DFT results

With HSE06, we obtain for Ac1 Br1 S1 (space group #129) a volume per atom of 31.9 Å³/atom.